DFT results

DFT (r2SCAN) run on SrSnGe (P3m1) finished: opaque-surface solar absorptance α_sol = 55 %, visible light transmission (VLT) through a 10 nm film = 19 %, spectral width of the hyperbolic regime = 0.00 eV, mean imaginary part of the interband dielectric function from 800 to 2500 nm = 8.3
DFT (r2SCAN) run on hexagonal CrN (P63/mmc, hexagonal) finished: opaque-surface solar absorptance α_sol = 55 %, visible light transmission (VLT) through a 10 nm film = 25 %, mean imaginary part of the interband dielectric function from 800 to 2500 nm = 16
r²SCAN+rVV10 run on monoclinic RuY3Br3 (P21/m, monoclinic) finished: opaque-surface solar absorptance α_sol = 69 %, visible light transmission (VLT) through a 10 nm film = 44 %, spectral width of the hyperbolic regime = 0.27 eV, mean imaginary part of the interband dielectric function from 800 to 2500 nm = 4.3
DFT (r2SCAN) run on Cd2OSe (Cmc21) finished: opaque-surface solar absorptance α_sol = 77 %, visible light transmission (VLT) through a 10 nm film = 73 %, spectral width of the hyperbolic regime = 0.00 eV, mean imaginary part of the interband dielectric function from 800 to 2500 nm = 1.5
DFT (r2SCAN) run on tetragonal SnMgCu2Se4 (P-42m, tetragonal) finished: opaque-surface solar absorptance α_sol = 74 %, visible light transmission (VLT) through a 10 nm film = 67 %, spectral width of the hyperbolic regime = 0.00 eV, mean imaginary part of the interband dielectric function from 800 to 2500 nm = 5.3
r²SCAN+rVV10 run on BaNiO3-type ZrBaSe3 finished: opaque-surface solar absorptance α_sol = 71 %, visible light transmission (VLT) through a 10 nm film = 52 %, spectral width of the hyperbolic regime = 0.00 eV, mean imaginary part of the interband dielectric function from 800 to 2500 nm = 6.0
DFT (r2SCAN) run on Sr2CuAuAs2 (P-6m2) finished: opaque-surface solar absorptance α_sol = 61 %, visible light transmission (VLT) through a 10 nm film = 24 %, spectral width of the hyperbolic regime = 0.00 eV, mean imaginary part of the interband dielectric function from 800 to 2500 nm = 5.8